First-principles data

DFT (PBEsol) predicts that Ti4C3As [P63/mmc] has a net magnetic moment of 0.00 μB per formula unit.
HSE06+D3 predicts that AgPb3F8 [P4/mbm] has a net magnetic moment of 0.00 μB per formula unit.
r²SCAN+rVV10 predicts that β-Al2TiO5 has a net magnetic moment of 0.00 μB per formula unit.
DFT (PBE) predicts that TmPt [Pm-3m] (remark: 4f moments left out) has a net magnetic moment of 0.00 μB per formula unit.
r2SCAN meta-GGA gives Ba2OsC2 [Pnma] a net magnetic moment of 0.00 μB per formula unit.
r2SCAN meta-GGA gives Rb3CrN3 [C2/m] a net magnetic moment of 0.00 μB per formula unit.
r²SCAN+rVV10 gives Sr2RuGa [R3m] a net magnetic moment of 0.00 μB per formula unit.
r²SCAN+rVV10 predicts that NaTlAg2F6 [P21/c] has a net magnetic moment of 0.00 μB per formula unit.